{"formula": "Ca3Al2P4", "sg": "C2/c", "xc": "GW (G₀W₀@r2SCAN)", "computed bandgap [eV]": 2.35}